With HISS, we obtain for TiMoAl (P6$_{3}$/mmc, #194) (cell parameters taken from TiNbAl) a density of states within about 0.2 eV of the Fermi level of 0.370 states/eV per atom. With r2SCAN+rVV10, we obtain for CaAg$_{2}$Te$_{2}$ (P-3m1, #164) a hole mass (in the ab plane) of 0.49 m_e and a hole mass (along c) of 0.65 m_e. Calculations on CuMg$_{2}$IrO$_{6}$ (P2$_{1}$/c, #14) with r²SCAN yield a net moment of 0.00 μB/atom. With r²SCAN, we obtain for Zr5ZnSb2 (I4/mcm) a plasma frequency of 2.59 eV, a rms Fermi velocity of 3.13 ×10⁵ m/s, a resistivity times mean free path of 24.3 ×10⁻¹⁶ Ω m², a lowest plasma frequency of 2.02 eV, a highest plasma frequency of 3.46 eV and a resistivity times mean free path along best axis of 14.5 ×10⁻¹⁶ Ω m².